AlSi3C3N (R3m, no. 160), (11-20) face; DFT (r2SCAN); surface ionization energy: 5.16 eV
FrAmTe2 (R-3m); r²SCAN+rVV10; average interband dielectric loss factor ε″ over the 800–2500 nm band: 1.9
RbMgPuSe3 (Cmcm); r²SCAN+rVV10 shifted to the HSE06 gap; refractive index at 589 nm for light polarized along a: 2.28; refractive index nb at 589 nm: 2.08; c-axis refractive index at 589 nm: 2.22
Ca2PtInO6 (P2_1/c, no. 14); DFT (r2SCAN); product of resistivity and electron mean free path along the least favourable axis: 55.4 ×10⁻¹⁶ Ω m²; charge-current spin polarization Pj: -54 %
Gd2Mo3O12 (C2/c), at 300 K; DFT (r2SCAN); cubic anharmonic force as a percentage of the harmonic force at classical thermal displacements: 14; percent of heat-carrying phonon scattering due to four-phonon processes: 19; percentage of lattice thermal conductivity from wave-like tunnelling: 53
TaRuRh2 (P4/mmm, no. 123); DFT (r2SCAN); average Bader volume of Ta: 12.1 Å^3; average Bader volume of Ru: 15.1 Å^3; average Bader volume of Rh: 15.2 Å^3
ordered Mg0.5Zn0.5Te (P-4m2, no. 115); r²SCAN+rVV10 and r²SCAN; maximum thickness-shear-mode (TSM) coupling coefficient k²: 0.2 %; largest effective transverse piezoelectric coefficient of a clamped film: 0.06 C m⁻²; energy harvesting figure of merit in the optimum orientation: 0.05 GPa
Ba4AsBr5 (Immm); hybrid DFT (HSE06); computed smallest direct gap: 2.24 eV
ReSi on ZnO(0001); DFT (r2SCAN); interfacial energy: 1.11 J/m^2
TlOs(PO4)2 (P-3); r²SCAN shifted to the HSE06 gap; n∞: 1.99; electronic contribution to the dielectric constant: 3.97; refractive index n (λ = 589 nm): 2.15; long-wavelength Δn: 0.037; 589 nm birefringence: 0.133; absorption threshold for vertical transitions at α = 1 μm⁻¹: 2.33 eV
CsCeCl3 (Pnma, no. 62); r²SCAN+U; volume: 35.7 Å³ per atom
PdAu2Zn6 (C2/m, no. 12), (100) face, t_film = 12.5 Å; hybrid DFT (HSE06); WF: 4.13 eV